When Ba2PdIrO6 (C2/m) is calculated with r²SCAN, the field gradient Vzz (Ba) is 10.4 ×10²¹ V/m², the field gradient's asymmetry (Ba) is 0.04, the quadrupole coupling size (Ba) is 59.3 MHz and the highest NQR line (Ba) is 29.7 MHz.

We ran r²SCAN on rhombohedral Sc2PSe (R-3m, No. 166) and found that its field gradient Vzz (Se) is 1.35 ×10²¹ V/m² and its field gradient's asymmetry (Se) is 0.00.

When tetragonal Y2Mg2Fe (I4/mmm, No. 139) is calculated with r²SCAN, the field gradient Vzz (Fe) is -7.06 ×10²¹ V/m² and the field gradient's asymmetry (Fe) is 0.00.

We ran r²SCAN on Sc5Al2 (R-3m) and found that its field gradient Vzz (Al) is -0.05 ×10²¹ V/m², its field gradient's asymmetry (Al) is 0.00, its quadrupole coupling size (Al) is 0.183 MHz and its highest NQR line (Al) is 0.055 MHz.

When monoclinic Tl3Mg2PaS6 (C2/m, No. 12) is calculated with r²SCAN, the field gradient Vzz (Mg) is 0.176 ×10²¹ V/m², the field gradient's asymmetry (Mg) is 0.31, the quadrupole coupling size (Mg) is 0.846 MHz, the highest NQR line (Mg) is 0.249 MHz, the field gradient Vzz (Pa) is 9.04 ×10²¹ V/m² and the field gradient's asymmetry (Pa) is 0.07.

When tetragonal TlZrTaO6 (P42nm, No. 102) is calculated with r²SCAN, the field gradient Vzz (Tl) is 11.8 ×10²¹ V/m², the field gradient's asymmetry (Tl) is 0.46, the field gradient Vzz (Zr) is 5.45 ×10²¹ V/m², the field gradient's asymmetry (Zr) is 0.22, the quadrupole coupling size (Zr) is 23.2 MHz and the highest NQR line (Zr) is 6.89 MHz.

We ran r²SCAN on hexagonal Ti4AlCN2 (P63/mmc, No. 194) and found that its field gradient Vzz (N) is 0.08 ×10²¹ V/m², its field gradient's asymmetry (N) is 0.00, its quadrupole coupling size (N) is 0.039 MHz and its highest NQR line (N) is 0.029 MHz.

When Sr3TeO4I2 (Amm2) is calculated with r²SCAN, the field gradient Vzz (Te) is -39.3 ×10²¹ V/m², the field gradient's asymmetry (Te) is 0.00, the field gradient Vzz (O) is 9.87 ×10²¹ V/m², the field gradient's asymmetry (O) is 0.44, the quadrupole coupling size (O) is 6.11 MHz and the highest NQR line (O) is 1.77 MHz.

When orthorhombic Zr4SnC2 (Cmcm, No. 63) is calculated with r²SCAN, the field gradient Vzz (Sn) is 10.2 ×10²¹ V/m², the field gradient's asymmetry (Sn) is 0.14, the field gradient Vzz (C) is -0.38 ×10²¹ V/m² and the field gradient's asymmetry (C) is 0.32.

We ran r2SCAN+rVV10 on orthorhombic BaCuScTe2S (Cmcm, No. 63) and found that its field gradient Vzz (Te) is 7.82 ×10²¹ V/m², its field gradient's asymmetry (Te) is 0.17, its field gradient Vzz (S) is 3.94 ×10²¹ V/m², its field gradient's asymmetry (S) is 0.24, its quadrupole coupling size (S) is 6.61 MHz and its highest NQR line (S) is 3.34 MHz.

We ran r²SCAN on Ca2MgPd3Sb4 (P-4m2) and found that its field gradient Vzz (Ca) is 1.26 ×10²¹ V/m², its field gradient's asymmetry (Ca) is 0.07, its quadrupole coupling size (Ca) is 1.25 MHz, its highest NQR line (Ca) is 0.267 MHz, its field gradient Vzz (Mg) is -0.34 ×10²¹ V/m² and its field gradient's asymmetry (Mg) is 0.00.

When orthorhombic YHf4N6 (Cmcm, No. 63) is calculated with r²SCAN, the field gradient Vzz (Y) is 10.2 ×10²¹ V/m² and the field gradient's asymmetry (Y) is 0.48.

When tetragonal Au4Sn2GeBi (I4/mmm, No. 139) is calculated with r²SCAN, the field gradient Vzz (Sn) is -2.84 ×10²¹ V/m², the field gradient's asymmetry (Sn) is 0.00, the field gradient Vzz (Ge) is -8.80 ×10²¹ V/m², the field gradient's asymmetry (Ge) is 0.00, the quadrupole coupling size (Ge) is 41.7 MHz and the highest NQR line (Ge) is 6.95 MHz.

We ran r²SCAN on orthorhombic CaSnGe (Cmcm, No. 63) and found that its field gradient Vzz (Ge) is -13.2 ×10²¹ V/m², its field gradient's asymmetry (Ge) is 0.70, its quadrupole coupling size (Ge) is 62.4 MHz and its highest NQR line (Ge) is 9.97 MHz.

We ran r2SCAN+U on orthorhombic CuNiSnO4 (Imma, No. 74) and found that its field gradient Vzz (Cu) is -23.3 ×10²¹ V/m², its field gradient's asymmetry (Cu) is 0.49, its quadrupole coupling size (Cu) is 124 MHz, its highest NQR line (Cu) is 64.4 MHz, its field gradient Vzz (Ni) is 2.31 ×10²¹ V/m² and its field gradient's asymmetry (Ni) is 0.14.

When tetragonal Pb4Ga4GeS12 (P-421c, No. 114) is calculated with r²SCAN, the field gradient Vzz (Ge) is -0.71 ×10²¹ V/m², the field gradient's asymmetry (Ge) is 0.00, the quadrupole coupling size (Ge) is 3.36 MHz and the highest NQR line (Ge) is 0.560 MHz.

We ran r²SCAN on CoNi6Rh2 (C2/m) and found that its field gradient Vzz (Co) is 2.26 ×10²¹ V/m², its field gradient's asymmetry (Co) is 0.43, its quadrupole coupling size (Co) is 23.0 MHz, its highest NQR line (Co) is 4.83 MHz, its field gradient Vzz (Rh) is -1.06 ×10²¹ V/m² and its field gradient's asymmetry (Rh) is 0.74.

When CuCdVO4 (Cmcm) is calculated with r²SCAN, the field gradient Vzz (Cu) is -6.13 ×10²¹ V/m², the field gradient's asymmetry (Cu) is 0.70, the quadrupole coupling size (Cu) is 32.6 MHz, the highest NQR line (Cu) is 17.6 MHz, the field gradient Vzz (Cd) is 3.39 ×10²¹ V/m² and the field gradient's asymmetry (Cd) is 0.39.

When CaScMg6 (P4/mmm) is calculated with r²SCAN, the field gradient Vzz (Ca) is 0.51 ×10²¹ V/m², the field gradient's asymmetry (Ca) is 0.00, the quadrupole coupling size (Ca) is 0.501 MHz, the highest NQR line (Ca) is 0.107 MHz, the field gradient Vzz (Sc) is -0.45 ×10²¹ V/m² and the field gradient's asymmetry (Sc) is 0.00.

We ran r2SCAN+rVV10 on triclinic C13H10ClNO (P-1, No. 2) and found that its field gradient Vzz (O) is -15.3 ×10²¹ V/m², its field gradient's asymmetry (O) is 0.26, its quadrupole coupling size (O) is 9.45 MHz, its highest NQR line (O) is 2.80 MHz, its field gradient Vzz (N) is -7.30 ×10²¹ V/m² and its field gradient's asymmetry (N) is 0.24.

When orthorhombic ScZnAlSn (Pmmm, No. 47) is calculated with r²SCAN, the field gradient Vzz (Sc) is -0.86 ×10²¹ V/m², the field gradient's asymmetry (Sc) is 0.00, the quadrupole coupling size (Sc) is 4.58 MHz, the highest NQR line (Sc) is 0.982 MHz, the field gradient Vzz (Zn) is 2.94 ×10²¹ V/m² and the field gradient's asymmetry (Zn) is 0.98.

We ran r²SCAN on monoclinic NaCaSiO3(OH) (P21, No. 4) and found that its field gradient Vzz (Si) is 3.26 ×10²¹ V/m² and its field gradient's asymmetry (Si) is 0.33.

When rhombohedral RbZn2(BO3)Br2 (R32, No. 155) is calculated with r²SCAN, the field gradient Vzz (Rb) is -0.162 ×10²¹ V/m², the field gradient's asymmetry (Rb) is 0.00, the quadrupole coupling size (Rb) is 0.523 MHz, the highest NQR line (Rb) is 0.261 MHz, the field gradient Vzz (Zn) is 1.94 ×10²¹ V/m² and the field gradient's asymmetry (Zn) is 0.00.

We ran r2SCAN+rVV10 on Na3YPu2Se6 (C2/m) and found that its field gradient Vzz (Y) is 0.86 ×10²¹ V/m² and its field gradient's asymmetry (Y) is 0.21.

We ran r²SCAN on cubic Cd4Be3Si3O12S (P-43n, No. 218) and found that its field gradient Vzz (S) is 0.00 ×10²¹ V/m².

We ran r2SCAN+rVV10 on orthorhombic BaGa4Te7 (Pmn21, No. 31) and found that its field gradient Vzz (Ba) is -2.54 ×10²¹ V/m², its field gradient's asymmetry (Ba) is 0.48, its quadrupole coupling size (Ba) is 14.5 MHz and its highest NQR line (Ba) is 7.53 MHz.

When tetragonal Ca4SiP (I41/amd, No. 141) is calculated with r²SCAN, the field gradient Vzz (P) is 0.22 ×10²¹ V/m² and the field gradient's asymmetry (P) is 0.00.

We ran r2SCAN+rVV10 on orthorhombic Na2SnBr5 (Cmcm, No. 63) and found that its field gradient Vzz (Na) is -0.49 ×10²¹ V/m², its field gradient's asymmetry (Na) is 0.95, its quadrupole coupling size (Na) is 1.23 MHz, its highest NQR line (Na) is 0.702 MHz, its field gradient Vzz (Sn) is 10.8 ×10²¹ V/m² and its field gradient's asymmetry (Sn) is 0.02.

We ran r²SCAN on hexagonal Mg3NiPd2Ga3 (P-62m, No. 189) and found that its field gradient Vzz (Mg) is -0.74 ×10²¹ V/m², its field gradient's asymmetry (Mg) is 0.24, its quadrupole coupling size (Mg) is 3.55 MHz, its highest NQR line (Mg) is 1.05 MHz, its field gradient Vzz (Ni) is 3.35 ×10²¹ V/m² and its field gradient's asymmetry (Ni) is 0.00.

We ran r²SCAN on rhombohedral Be2(BO3)Cl (R-3c, No. 167) and found that its field gradient Vzz (Cl) is 13.5 ×10²¹ V/m², its field gradient's asymmetry (Cl) is 0.00, its quadrupole coupling size (Cl) is 26.8 MHz and its highest NQR line (Cl) is 13.4 MHz.

We ran r²SCAN on ZrAs2 (P4/nmm) and found that its field gradient Vzz (Zr) is 0.38 ×10²¹ V/m², its field gradient's asymmetry (Zr) is 0.00, its quadrupole coupling size (Zr) is 1.63 MHz and its highest NQR line (Zr) is 0.489 MHz.

We ran r2SCAN+rVV10 on tetragonal Sr2CaZnN (P4/mmm, No. 123) and found that its field gradient Vzz (N) is -0.14 ×10²¹ V/m², its field gradient's asymmetry (N) is 0.00, its quadrupole coupling size (N) is 0.070 MHz and its highest NQR line (N) is 0.053 MHz.